First-principles data

V4ZnGeC2 (P-6m2) / DFT (r2SCAN) / formation energy relative to the convex hull: 37 meV atom⁻¹ / atomization energy per atom: 5.38 eV atom⁻¹ / DOS(E_F): 0.56 per eV per atom / bare linear specific-heat coefficient γ_b: 10.48 mJ/(mol K²) / volumetric mass density: 6.43 g cm⁻³
Sr2AgIn12 (P4/nbm) / DFT (r2SCAN) / formation energy relative to the convex hull: 0.0 meV atom⁻¹ / atomization energy per atom: 2.65 eV atom⁻¹ / DOS(E_F): 0.36 per eV per atom / bare linear specific-heat coefficient γ_b: 12.8 mJ/(mol K²) / volumetric mass density: 6.65 g cm⁻³
MgHfRh2 (P4/mmm) / DFT (r2SCAN) / formation energy relative to the convex hull: 15 meV atom⁻¹ / atomization energy per atom: 5.63 eV atom⁻¹ / DOS(E_F): 0.26 per eV per atom / bare linear specific-heat coefficient γ_b: 2.44 mJ/(mol K²) / volumetric mass density: 10.57 g cm⁻³ / formation energy with SOC: -0.894 eV atom⁻¹
TaW4Ir5 (P4/mmm) / DFT (r2SCAN) / formation energy relative to the convex hull: 60 meV atom⁻¹ / atomization energy per atom: 7.91 eV atom⁻¹ / DOS(E_F): 0.46 per eV per atom / bare linear specific-heat coefficient γ_b: 11.0 mJ/(mol K²) / volumetric mass density: 20.69 g cm⁻³ / formation energy with SOC: -0.355 eV atom⁻¹
SrNiGe2 (R-3m) / DFT (r2SCAN) / formation energy relative to the convex hull: 16 meV atom⁻¹ / atomization energy per atom: 4.08 eV atom⁻¹ / DOS(E_F): 0.30 per eV per atom / bare linear specific-heat coefficient γ_b: 2.88 mJ/(mol K²) / volumetric mass density: 5.99 g cm⁻³
V3Pd5 (Cmmm) / DFT (r2SCAN) / formation energy relative to the convex hull: 51 meV atom⁻¹ / atomization energy per atom: 4.56 eV atom⁻¹ / DOS(E_F): 0.99 per eV per atom / bare linear specific-heat coefficient γ_b: 18.64 mJ/(mol K²) / volumetric mass density: 9.71 g cm⁻³
LaY3Rh4 (R-3m) / DFT (r2SCAN) / formation energy relative to the convex hull: 60 meV atom⁻¹ / atomization energy per atom: 5.56 eV atom⁻¹ / DOS(E_F): 0.62 per eV per atom / bare linear specific-heat coefficient γ_b: 11.60 mJ/(mol K²) / volumetric mass density: 8.19 g cm⁻³
Pd8GaSe2 (P-1) / DFT (r2SCAN) / formation energy relative to the convex hull: 47 meV atom⁻¹ / atomization energy per atom: 3.99 eV atom⁻¹ / DOS(E_F): 0.45 per eV per atom / bare linear specific-heat coefficient γ_b: 11.6 mJ/(mol K²) / volumetric mass density: 10.38 g cm⁻³